First-principles data

* triclinic CsAuS₂O₈ (space group P1̄, no. 2): DFT-r2SCAN unit-cell volume 189.6 Å³, number of formula units Z 1
* monoclinic Ta₂Rh₃Au (space group Pm, no. 6): PET-OMat-S (machine-learned potential) volume of the unit cell (Z = 1) 95.48 Å³
* monoclinic FeCo₂Ni₃Pd₂ (space group Pm, no. 6): EAM (force field) unit cell volume 97.80 Å³, number of atoms in the cell 8
* monoclinic Ge (space group C2/m, no. 12): DFT-r2SCAN volume of the conventional unit cell 380.6 Å³, number of atoms in the cell 16
* tetragonal PbSnTe₂ (space group P4/mmm, no. 123): DFT-PBEsol unit cell volume 128.5 Å³, number of atoms in the cell 4
* tetragonal Sc₃Mn₂Pd (space group P4/mmm, no. 123): DFT-HSE06 unit cell volume (Z = 1) 118.4 Å³, volume per atom 19.73 Å³
* monoclinic HfVS₂Se₂ (space group P2/m, no. 10): rVV10 conventional cell volume 130.9 Å³, number of atoms in the cell 6, volume per atom 21.81 Å³
* cubic Na₃AsS₄ (space group I4̄3m, no. 217): MACE-MPA-0+D3(BJ) (machine-learned potential) unit cell volume (Z = 2) 331.9 Å³, volume per atom 20.74 Å³
* orthorhombic LaAu₃Sn (space group Cmcm, no. 63): DFT-r2SCAN volume of the conventional unit cell 468.8 Å³, number of formula units Z 4, volume per atom 23.44 Å³
* orthorhombic TiB (space group Cmcm, no. 63): DFT-r2SCAN cell volume (Z = 4) 84.64 Å³, volume per atom 10.58 Å³
* rhombohedral NaGeI₃ (space group R3m, no. 160): DFT-PBEsol conventional cell volume (hexagonal axes) 606.9 Å³, number of formula units Z 3
* trigonal CrTaAs₂ (space group P3̄m1, no. 164): DFT-PBEsol cell volume (Z = 1) 66.03 Å³
* tetragonal Sr₄CaBi₂O₂ (space group P4/mmm, no. 123): SCAN unit-cell volume 252.3 Å³, number of atoms in the cell 9
* hexagonal NdPdSn (space group P6̄2m, no. 189): DFT-r2SCAN cell volume (9 atoms) 207.5 Å³
* LiC (space group Immm): DFT-PBEsol cell volume (Z = 4) 92.58 Å³
* orthorhombic Nb₁₂IrPt₃ (space group Pmmm, no. 47): DFT-r2SCAN unit cell volume (Z = 1) 275.5 Å³, volume per atom 17.22 Å³